Simulation summary

Task: estimate the DFT (r2SCAN) result for Ag5Sn2 (C2/c).
Answer: first-neighbor distance r(Ag–Ag) 2.90 Å and closest Ag–Sn contact distance 2.90 Å

Task: estimate the r2SCAN+rVV10 result for rhombohedral Y$_3$In$_3$TiS$_8$ (R$\bar{3}$m).
Answer: closest Ti–S contact distance 2.49 Å, closest Y–S contact distance 2.70 Å and closest In–S contact distance 3.08 Å

Q: What does DFT (r2SCAN) give for Ti3MnRu2Al3 (P-62m)?
A: The closest Ti–Mn contact distance is 2.44 Å, the closest Ti–Ru contact distance is 2.62 Å and the closest Mn–Al contact distance is 2.68 Å.

Q: What does r2SCAN+U+rVV10 give for monoclinic TlCdVCl$_6$ (C2/c)?
A: The closest V–Cl contact distance is 2.38 Å, the closest Cd–Cl contact distance is 2.61 Å and the closest Tl–Cl contact distance is 3.13 Å.

Q: What does DFT (r2SCAN) give for orthorhombic TiWGe (Pnma)?
A: The closest W–Ge contact distance is 2.54 Å and the closest Ti–Ge contact distance is 2.63 Å.

Task: estimate the DFT (r2SCAN) result for cubic Cu$_7$Au (Fm$\bar{3}$m).
Answer: closest Cu–Au contact distance 2.59 Å and first-neighbor distance r(Cu–Cu) 2.59 Å

Task: estimate the DFT (r2SCAN) result for tetragonal Zr$_5$Pd (P4/mmm).
Answer: closest Zr–Pd contact distance 2.89 Å and first-neighbor distance r(Zr–Zr) 3.14 Å

Q: What does r2SCAN+rVV10 give for triclinic K$_2$NbBrCl$_6$ (P1)?
A: The closest Nb–Cl contact distance is 2.31 Å, the closest K–Br contact distance is 3.10 Å and the closest K–Cl contact distance is 3.15 Å.

Q: What does DFT (r2SCAN) give for rhombohedral AgTiS$_2$ (R$\bar{3}$m)?
A: The closest Ag–S contact distance is 2.40 Å and the closest Ti–S contact distance is 2.43 Å.

Q: What does r2SCAN+U give for rhombohedral Na$_3$Li$_3$MnCl$_8$ (R$\bar{3}$m)?
A: The closest Mn–Cl contact distance is 2.55 Å, the closest Li–Cl contact distance is 2.61 Å and the closest Na–Cl contact distance is 2.76 Å.

Q: What does DFT (r2SCAN) give for cubic HfTiNi$_4$ (F$\bar{4}$3m)?
A: The first-neighbor distance r(Ni–Ni) is 2.38 Å, the closest Hf–Ni contact distance is 2.80 Å and the closest Ti–Ni contact distance is 2.80 Å.

Task: estimate the DFT (r2SCAN) result for orthorhombic Ti$_2$RhPt$_5$ (Pbam).
Answer: closest Ti–Pt contact distance 2.71 Å, closest Ti–Rh contact distance 2.71 Å and first-neighbor distance r(Pt–Pt) 2.75 Å